Q: What does PBE+U give for GdTiB3C (space group Pbam)?
A: The unit-cell volume (24 atoms) is 246.5 Å³.

Q: What does HSE06 hybrid DFT give for Li2SrSnSe4 (space group I-42m)?
A: The unit-cell volume is 410.1 Å³, the number of formula units Z is 2 and the volume per atom is 25.63 Å³.

Task: estimate the r²SCAN+rVV10 result for orthorhombic CoMnSe3 (space group Pmn2_1).
Answer: unit-cell volume 1458 Å³, number of atoms in the cell 80 and volume per atom 18.23 Å³

Q: What does DFT-LDA give for rhombohedral Ba2PtCu (space group R3m)?
A: The unit-cell volume (hexagonal axes, 12 atoms) is 400.2 Å³.

Task: estimate the DFT-LDA result for tetragonal MgO10 (space group P4/mmm).
Answer: unit-cell volume (11 atoms) 108.4 Å³

Task: estimate the HSE06 hybrid DFT result for triclinic AuSc17Ga6O36 (space group P1).
Answer: unit-cell volume 685.8 Å³ and number of formula units Z 1

Q: What does MACE-MPA-0 (machine-learned potential) give for YLu3O3S3 (space group Pm)?
A: The unit-cell volume (Z = 1) is 190.0 Å³.

Q: What does r2SCAN meta-GGA give for Ti3Co2Cu3 (space group P-62m)?
A: The unit-cell volume is 105.6 Å³, the number of atoms in the cell is 8 and the volume per atom is 13.21 Å³.

Q: What does DFT (PBEsol) give for tetragonal Mg3IrAu2 (space group P4/mmm)?
A: The unit-cell volume is 98.04 Å³, the number of formula units Z is 1 and the volume per atom is 16.34 Å³.

Q: What does r2SCAN meta-GGA give for monoclinic InV2O6 (space group P2_1/m)?
A: The unit-cell volume is 194.0 Å³ and the number of atoms in the cell is 18.

Task: estimate the r2SCAN meta-GGA result for rhombohedral HfNb2TiSi4 (space group R3m).
Answer: unit-cell volume (hexagonal axes) 416.4 Å³, number of atoms in the cell 24 and volume per atom 17.35 Å³

Task: estimate the r2SCAN meta-GGA result for tetragonal CrCoPt2 (space group P4/mmm).
Answer: unit-cell volume (Z = 1) 56.20 Å³ and volume per atom 14.05 Å³

Task: estimate the EAM (force field) result for trigonal CoCuAl (space group P3m1) (remark: doubtful: it relaxed to a cell whose proportions differ from the given one's by over 8%).
Answer: unit-cell volume 39.31 Å³, number of atoms in the cell 3 and volume per atom 13.10 Å³

Q: What does HSE06 hybrid DFT give for hexagonal KIF2 (space group P6_3/mmc)?
A: The unit-cell volume is 213.8 Å³ and the number of atoms in the cell is 8.

Task: estimate the GAM result for orthorhombic Hg2Zn2STe3 (space group Pmmm).
Answer: unit-cell volume 227.2 Å³, number of formula units Z 1 and volume per atom 28.40 Å³

Task: estimate the DFT (PBEsol) result for monoclinic K3MgCuBiO6 (space group C2).
Answer: unit-cell volume (Z = 2) 325.5 Å³ and volume per atom 13.56 Å³